Compound & Space group & Case & Method & Remark & Result \\
\hline
SmBr$_{2}$F & R3m, no. 160 & - & r2SCAN+rVV10 shifted to the HSE06 gap & 4f levels left out & direct optical absorption onset E$_{onset}$ at 1 μm⁻¹ 5.12 eV; calculated E$_{onset}$ − E$_{g}$ 0.30 eV; direct optical absorption onset E$_{onset}$ at 10 μm⁻¹ 6.17 eV; absorption coefficient at 589 nm from direct transitions 0.00 per μm; limiting efficiency of a 0.5-micrometre-thick solar cell based on the direct absorption spectrum 0.0 % \\
ZB GaAs & - & complex of an As-on-Ga antisite and Zn incorporated on the Ga sublattice & DFT-HSE06 & - & pair binding energy for Fermi energy at the valence band edge (isolated defects minus complex) 0.58 eV; pair binding energy for Fermi energy at mid-gap (isolated defects minus complex) 0.40 eV; pair binding energy for Fermi energy at the conduction band edge (isolated defects minus complex) 0.05 eV; pair binding energy for neutral pair from neutral constituents (isolated defects minus complex) 1.17 eV \\
Lu3Co4Tl3 & Cmmm & - & DFT-r2SCAN & the magnetic order is undecided & maximum local magnetic moment 1.94 μ_B; μ_0M_s 0.40 T; absolute value of the spin polarization at E$_{F}$ 25 %; E(lowest non-FM order) − E(FM) 0.0 meV per magnetic atom \\
K$_{2}$Ni$_{3}$Te$_{4}$ & Fmmm, no. 69 & - & r2SCAN+rVV10 shifted to the HSE06 gap & - & refractive index n$_{a}$ at 589 nm 3.99; refractive index n$_{b}$ at 589 nm 4.06; refractive index n$_{c}$ at 589 nm 3.67 \\